Formula & Space group & Theory & Remark & Alloy formation enthalpy from the P$\bar{3}$m1 parent compounds Ba$_{3}$SrNb$_{2}$O$_{9}$ and Ca$_{3}$SrNb$_{2}$O$_{9}$ [meV per atom] \\
\hline
Ba$_{2}$CaSrNb$_{2}$O$_{9}$ & P$\bar{3}$m1 & AM05 & doubtful: the cell and its end members may not have kept one structure & 24.06 \\